DFT results

When Ti6PdN (space group P-1) is calculated with DFT (r2SCAN), the elastic constant (C11) is 244 GPa, the elastic constant (C12) is 79.1 GPa, the elastic constant (C13) is 85.6 GPa, the elastic constant (C22) is 238 GPa, the elastic constant (C23) is 95.1 GPa and the elastic constant (C33) is 245 GPa.
When CaO (space group P6₃/mmc) is calculated with DFT (r2SCAN), the elastic constant (C11) is 125 GPa, the elastic constant (C12) is 96.5 GPa, the elastic constant (C13) is 50.0 GPa, the elastic constant (C33) is 207 GPa and the elastic constant (C44) is 63.6 GPa.
We ran DFT (r2SCAN) on Sr₂Pd₄Al₅ (space group Pnma) and found that its elastic constant (C11) is 140 GPa, its elastic constant (C12) is 57.8 GPa, its elastic constant (C13) is 60.0 GPa, its elastic constant (C22) is 165 GPa, its elastic constant (C23) is 56.1 GPa and its elastic constant (C33) is 122 GPa.
When Rb2SeOF4 (space group Cmcm) is calculated with DFT (r2SCAN), the elastic constant (C11) is 55.1 GPa, the elastic constant (C12) is 16.9 GPa, the elastic constant (C13) is 25.5 GPa, the elastic constant (C22) is 30.2 GPa, the elastic constant (C23) is 16.1 GPa and the elastic constant (C33) is 51.8 GPa.
When La3Ag2Au4 (space group C2/m) is calculated with DFT (r2SCAN), the elastic constant (C44) is 15.5 GPa, the elastic constant (C55) is 22.0 GPa, the elastic constant (C66) is 15.8 GPa, the elastic constant (C15) is -14.3 GPa, the elastic constant (C25) is -28.5 GPa and the elastic constant (C35) is -14.2 GPa.
We ran r2SCAN+rVV10 on MnAu₂(CN)₈·8H₂O (space group P1̄) and found that its elastic constant (C24) is 2.4 GPa, its elastic constant (C25) is -1.4 GPa, its elastic constant (C26) is 1.8 GPa, its elastic constant (C34) is 0.0 GPa, its elastic constant (C35) is 13.2 GPa and its elastic constant (C36) is -0.7 GPa.
We ran DFT (r2SCAN) on La2Rh2Al (space group C2/c) and found that its elastic constant (C46) is 4.9 GPa.
We ran r2SCAN+U on Ba₃Sn₂VO₉ (space group C2/m) and found that its elastic constant (C44) is 99.1 GPa, its elastic constant (C55) is 102 GPa, its elastic constant (C66) is 103 GPa, its elastic constant (C15) is -0.1 GPa, its elastic constant (C25) is 9.6 GPa and its elastic constant (C35) is 3.7 GPa.
When LaIrGeSi (space group Cmcm) is calculated with DFT (r2SCAN), the elastic constant (C44) is 53.5 GPa, the elastic constant (C55) is 32.2 GPa and the elastic constant (C66) is 49.9 GPa.
When HfZrAs₂S₂ (space group Imm2) is calculated with DFT (r2SCAN), the elastic constant (C11) is 183 GPa, the elastic constant (C12) is 38.7 GPa, the elastic constant (C13) is 70.1 GPa, the elastic constant (C22) is 305 GPa, the elastic constant (C23) is 51.3 GPa and the elastic constant (C33) is 196 GPa.
When BaCuSiTe3 (space group Pc) is calculated with r2SCAN+rVV10, the elastic constant (C46) is 2.3 GPa.
We ran DFT (r2SCAN) on MgMn5Se6 (space group C2/m) and found that its elastic constant (C11) is 126 GPa, its elastic constant (C12) is 43.9 GPa, its elastic constant (C13) is 44.1 GPa, its elastic constant (C22) is 125 GPa, its elastic constant (C23) is 44.9 GPa and its elastic constant (C33) is 125 GPa.
We ran r2SCAN+rVV10 on C₃₄H₄₂Cl₂N₂ (space group P1̄) and found that its elastic constant (C11) is 20.7 GPa, its elastic constant (C12) is 6.5 GPa, its elastic constant (C13) is 5.8 GPa, its elastic constant (C22) is 21.4 GPa, its elastic constant (C23) is 7.8 GPa and its elastic constant (C33) is 23.1 GPa.
We ran DFT (r2SCAN) on La₃Ga₄Si₂ (space group C2/m) and found that its elastic constant (C11) is 157 GPa, its elastic constant (C12) is 44.5 GPa, its elastic constant (C13) is 30.8 GPa, its elastic constant (C22) is 178 GPa, its elastic constant (C23) is 41.4 GPa and its elastic constant (C33) is 171 GPa.
We ran r2SCAN+U on CaNiF4 (space group C2/c) and found that its elastic constant (C44) is 43.3 GPa, its elastic constant (C55) is 42.4 GPa, its elastic constant (C66) is 34.3 GPa, its elastic constant (C15) is -3.0 GPa, its elastic constant (C25) is -2.9 GPa and its elastic constant (C35) is -2.7 GPa.
When Nb₁₄PtGa (space group Cmmm) is calculated with DFT (r2SCAN), the elastic constant (C11) is 244 GPa, the elastic constant (C12) is 156 GPa, the elastic constant (C13) is 141 GPa, the elastic constant (C22) is 245 GPa, the elastic constant (C23) is 151 GPa and the elastic constant (C33) is 258 GPa.